First-principles data

Q: What does DFT (PBEsol) give for Ti2V3Si4 in P21/c?
A: The cell volume is 243.1 Å³ and the number of formula units Z is 2.

Q: What does optB88-vdW give for PtB in P63/mmc?
A: The unit cell volume (4 atoms) is 46.03 Å³.